DFT results

Task: estimate the HSE06 with spin–orbit coupling result for the Mg₀.₁₈₇₅Zn₀.₈₁₂₅O–Mg₀.₀₆₂₅Zn₀.₉₃₇₅O heterointerface, (0001) orientation, at the in-plane lattice constant of GaN.
Answer: conduction band lineup (Mg₀.₀₆₂₅Zn₀.₉₃₇₅O measured from Mg₀.₁₈₇₅Zn₀.₈₁₂₅O) -0.164 eV, calculated bandgap of Mg₀.₁₈₇₅Zn₀.₈₁₂₅O 2.844 eV and calculated bandgap of Mg₀.₀₆₂₅Zn₀.₉₃₇₅O 2.592 eV